Computed values

r2SCAN+DMFT at 600 K with a fixed double counting gives Mn3Ge2 in R-3m a visible light transmittance of a 10 nm metal film (DMFT) of 23 %, a band gap in the paramagnetic state (DMFT optics) of 0.0 eV, a ratio of DMFT to DFT optical spectral weight up to 0.5 eV of 66 %, an absorption coefficient at a wavelength of 5000 nm from dynamical mean-field theory of 20.2 per μm, a DMFT-calculated reflectivity R at λ = 5000 nm of 78 % and a flat-surface solar absorptivity calculated by DMFT of 44.6 %.
r2SCAN+DMFT at 600 K with a fixed double counting predicts that full-Heusler Co2TiSi has a visible light transmittance of a 10 nm metal film (DMFT) of 18 %, a band gap in the paramagnetic state (DMFT optics) of 0.0 eV, a ratio of DMFT to DFT optical spectral weight up to 0.5 eV of 78 %, an absorption coefficient at a wavelength of 5000 nm from dynamical mean-field theory of 24.4 per μm, a DMFT-calculated reflectivity R at λ = 5000 nm of 84 % and a flat-surface solar absorptivity calculated by DMFT of 49 %.